{"compound": "Ag2NpBr5", "space_group": "P1", "method": "r²SCAN+rVV10", "unit-cell volume [Å³]": 236.2, "number of atoms in the cell": 8}
{"compound": "cuprite-type Ag2O", "method": "PBE", "unit-cell volume (Z = 2) [Å³]": 113.1}
{"compound": "KZn2AlO4", "space_group": "I-42m", "method": "PBEsol", "unit-cell volume [Å³]": 197.4, "number of formula units Z": 2}
{"compound": "LiYAu2", "space_group": "Fm-3m", "method": "r2SCAN", "unit-cell volume (16 atoms) [Å³]": 318.6}
{"compound": "TaPd9Sb2", "space_group": "P4/mmm", "method": "r2SCAN", "unit-cell volume [Å³]": 192.0, "number of atoms in the cell": 12, "volume per atom [Å³]": 16.00}
{"compound": "Cd2InSbO6", "space_group": "R3", "method": "MACE-MPA-0 (machine-learned potential)", "unit-cell volume (hexagonal axes) [Å³]": 390.2, "number of formula units Z": 3, "volume per atom [Å³]": 13.01}
{"compound": "ordered Co2Ge0.5Sn0.5", "space_group": "P-6m2", "method": "PBE", "unit-cell volume (6 atoms) [Å³]": 76.81}
{"compound": "ScHfTi2N4", "space_group": "R3m", "method": "r2SCAN", "unit-cell volume (hexagonal axes) [Å³]": 501.1, "number of atoms in the cell": 48}
{"compound": "HgZnGe2As4", "space_group": "I-4", "method": "HSE06+D3", "unit-cell volume [Å³]": 368.3, "number of formula units Z": 2, "volume per atom [Å³]": 23.02}
{"compound": "TiMo2Si2C5", "space_group": "P3m1", "method": "vdW-DF-cx", "unit-cell volume (Z = 1) [Å³]": 119.0, "volume per atom [Å³]": 11.90}
{"compound": "Ag2ZnSiSe2S2", "space_group": "C2", "method": "LDA", "unit-cell volume (16 atoms) [Å³]": 337.6}
{"compound": "PtPd6Ag2", "space_group": "C2/m", "method": "r2SCAN", "unit-cell volume [Å³]": 278.5, "number of formula units Z": 2}
{"compound": "rutile VO2", "space_group": "P42/mnm", "method": "r2SCAN", "unit-cell volume (Z = 2) [Å³]": 58.58, "volume per atom [Å³]": 9.764}
{"compound": "Cd2Pb2S2SeTe", "space_group": "Amm2", "method": "PBEsol", "unit-cell volume [Å³]": 490.9, "number of formula units Z": 2}
{"compound": "α-B", "space_group": "R-3m", "method": "PBE", "unit-cell volume (hexagonal axes) [Å³]": 260.6, "number of atoms in the cell": 36}
{"compound": "ordered CdS0.5Te0.5", "space_group": "I-42d", "method": "Stillinger-Weber (force field)", "unit-cell volume (16 atoms) [Å³]": 465.2}